DFT-r2SCAN run on In6AsO12 [R-3] finished: shear modulus of elasticity = 53.7 GPa, E = 141 GPa, Poisson ratio (ν) = 0.31, density ρ = 6.99 g/cm³, bulk modulus = 126 GPa, universal anisotropy index (5G_V/GR + KV/KR − 6) = 0.29
DFT-r2SCAN run on ordered Ba0.5Ca0.5O2 [P-1, No. 2] finished: shear modulus of elasticity = 37.0 GPa, E = 96.5 GPa, Poisson ratio (ν) = 0.30, density ρ = 4.43 g/cm³, bulk modulus = 81.4 GPa, universal anisotropy index (5G_V/GR + KV/KR − 6) = 0.50
DFT-r2SCAN run on ordered TaW0.2Mo0.8 [P4/mmm, No. 123] finished: shear modulus of elasticity = 78.1 GPa, E = 212 GPa, Poisson ratio (ν) = 0.36, density ρ = 14.7 g/cm³, bulk modulus = 244 GPa, universal anisotropy index (5G_V/GR + KV/KR − 6) = 0.45
r2SCAN+U run on Mn4(P4O13)(PO4)(P2O7) [P-1, No. 2] finished: shear modulus of elasticity = 40.9 GPa, E = 103 GPa, Poisson ratio (ν) = 0.26, density ρ = 3.14 g/cm³, bulk modulus = 71.0 GPa, universal anisotropy index (5G_V/GR + KV/KR − 6) = 0.85
DFT-r2SCAN run on GaAl2N3 [Cm, No. 8] finished: shear modulus of elasticity = 126 GPa, E = 313 GPa
DFT-r2SCAN run on Li3SbO3 [I-43m, No. 217] finished: shear modulus of elasticity = 50.7 GPa, E = 118 GPa, Poisson ratio (ν) = 0.17, density ρ = 4.01 g/cm³, bulk modulus = 58.9 GPa, universal anisotropy index (5G_V/GR + KV/KR − 6) = 0.07
DFT-r2SCAN run on ZrNbFe [Amm2, No. 38] finished: shear modulus of elasticity = 43.7 GPa, E = 118 GPa, Poisson ratio (ν) = 0.35, density ρ = 7.57 g/cm³, bulk modulus = 131 GPa, universal anisotropy index (5G_V/GR + KV/KR − 6) = 0.19
DFT-r2SCAN run on Ga14RhSiN16 [Cm, No. 8] finished: shear modulus of elasticity = 107 GPa, E = 272 GPa
r2SCAN+rVV10 run on Sc2VTe4 [Cm, No. 8] finished: shear modulus of elasticity = 31.5 GPa, E = 78.1 GPa, Poisson ratio (ν) = 0.24, density ρ = 5.63 g/cm³, bulk modulus = 49.9 GPa, universal anisotropy index (5G_V/GR + KV/KR − 6) = 0.19
DFT-r2SCAN run on Ti4AgBi [Cmmm, No. 65] finished: shear modulus of elasticity = 42.6 GPa, E = 113 GPa, Poisson ratio (ν) = 0.32, density ρ = 7.60 g/cm³, bulk modulus = 104 GPa, universal anisotropy index (5G_V/GR + KV/KR − 6) = 3.9
r2SCAN+rVV10 run on ScTe2 [P-3m1, No. 164] finished: shear modulus of elasticity = 5 GPa, E = 15 GPa
r2SCAN+rVV10 run on Ag2Ga2TeSe3 [C2, No. 5] finished: shear modulus of elasticity = 15.6 GPa, E = 42.9 GPa, Poisson ratio (ν) = 0.37, density ρ = 5.79 g/cm³, bulk modulus = 55.7 GPa, universal anisotropy index (5G_V/GR + KV/KR − 6) = 0.75